Calculated properties

When Pd2CsH (Fd-3m) is calculated with DFT (r2SCAN), the conventional cell volume is 600.6 Å³, the number of atoms in the cell is 32 and the volume per atom is 18.77 Å³.
We ran HSE03 on Cr7Ta (I4/mmm) and found that its conventional cell volume is 192.3 Å³ and its number of atoms in the cell is 16.
When Hg3NCl3 (Pm) is calculated with SOGGA (remark: doubtful), the volume of the conventional unit cell (Z = 1) is 169.6 Å³.
When Cu(BF4)2 (copper(II) tetrafluoroborate) (C2/m) is calculated with r²SCAN+U+rVV10, the cell volume V is 246.6 Å³, the number of formula units Z is 2 and the volume per atom is 11.21 Å³.
When Fe7Sc4Ge6 (Im-3m) is calculated with DFT (r2SCAN), the unit cell volume is 502.5 Å³ and the number of formula units Z is 2.
When ordered Si0.75Ge0.25O2 (P3m1) is calculated with DFT (LDA), the volume of the unit cell (12 atoms) is 211.1 Å³.
We ran PET-OMat-S (machine-learned potential) on MoNb3Ti2N6 (Cm) and found that its volume of the conventional unit cell (Z = 2) is 250.4 Å³ and its volume per atom is 10.44 Å³.
We ran DFT (r2SCAN) on Sn8AuAg (C222) and found that its unit cell volume is 512.6 Å³ and its number of atoms in the cell is 20.
We ran DFT (r2SCAN) on Al3Mn2Si2 (I4/mmm) and found that its unit-cell volume (Z = 2) is 174.2 Å³ and its volume per atom is 12.44 Å³.
When Zr2Ag (P4/nmm) is calculated with DFT (r2SCAN), the volume of the conventional unit cell is 126.8 Å³ and the number of formula units Z is 2.
When NbZrCaPbO6 (F-43m) is calculated with SevenNet-l3i5 (machine-learned potential), the conventional cell volume (40 atoms) is 565.2 Å³.
We ran PET-OMat-S (machine-learned potential) on Al3InBN5 (Cm) and found that its unit cell volume is 209.7 Å³ and its number of atoms in the cell is 20.